Computed values

(110) orthorhombic RuB$_{2}$ surface
functional: RPBE
surface energy: 1.9 J/m2

inverse Heusler Fe$_{2}$CoGe, As at infinite dilution
functional: DFT (r2SCAN)
remark: it replaces Ge
heat of solution at saturation: 0.46 eV
change of volume: -0.3 Å³ per solute atom